Computed values

MgHf in Pmmn | DFT (r2SCAN) | imaginary dielectric function ε_2 (interband only) at 3 eV: 16 | imaginary dielectric function ε_2 (interband only) at 5 eV: 4.3
Li7Nb8O24 in P1 | DFT (r2SCAN) | effective mass of electrons: 23.00 m₀
Ba3In2As4 in C2/m | r2SCAN+rVV10 (remark: without LO-TO splitting) | maximum zone-center phonon frequency (no LO-TO splitting): 221 cm-1
Sr4Bi2O9 in P21/c | DFT (r2SCAN) | rate of change of the band gap with pressure: 43.7 meV/GPa | calculated band gap volume deformation potential: -4.60 eV | calculated change in the smallest direct energy gap per unit volumetric strain: -4.34 eV | bulk modulus (K): 105 GPa
Au5Ge in C2/m | BEEF-vdW (remark: doubtful: it relaxed to a cell whose proportions differ from the given one's by over 8%) | cell volume per atom: 18.8 Å³/atom
SrVO2(SeO3)F in Pbca, v_{Sr} | r2SCAN with HSE06 band edges | no. of unpaired electrons for defect charge +4: 0.00 | no. of unpaired electrons for defect charge +1: 1 | no. of unpaired electrons for defect charge 0: 0.00 | no. of unpaired electrons for defect charge -1: 1 | no. of unpaired electrons for defect charge -2: 0.00
Sr(OH)2 (strontium dihydroxide) in Pnma | DFT (r2SCAN) | effective mass of electrons: 0.48 m₀
AgInTeSe in Cc, positive charge carriers (holes) | r2SCAN with spin–orbit coupling (remark: The undoped crystal's own electrons and holes change the coefficient by 10 μV/K or more up to 10¹⁸ per cm³ at 600 K and up to 10¹⁹ at 900 K, and the second set's often at heavier doping and lower temperature too. Those values, of which some even have their sign reversed, hang on the gap, and on giving electrons and holes the same relaxation time. r2SCAN usually makes a gap too narrow. HSE06 gives these bands a gap of 0.81 eV) | maximum PF/τ at room temperature with a Seebeck coefficient of at least 100 μV/K in magnitude: 5.6 ×10¹⁰ W/(m K² s)
Ga2Al4O9 in P-3c1 | r2SCAN+rVV10 | ρ: 4.91 g/cm3 | formation energy with respect to competing phases: 10 meV per atom | cohesive energy E_c: 6.06 eV/atom
Hg4ZnS5 in R3m | DFT (r2SCAN) | shear modulus G: 16 GPa | Young's modulus (Y): 45 GPa
Cu3TaTe3Se in R3m, (11-20) surface, ending in Te over half a plane of Cu and CuTaTeSe, from the bulk band edges | hybrid DFT (HSE06) | surface electron affinity (EA): 3.04 eV
GeAs2Te4 in R-3m, tellurium 3d core state, reference: NiTe2, in space group 164 | DFT (r2SCAN) | core-level binding energy referenced to the VBM: 572.62 eV | XPS binding energy shift: 0.00 eV | core-level shift in the initial-state approximation: -0.20 eV | core-hole screening contribution to the binding energy shift: 0.20 eV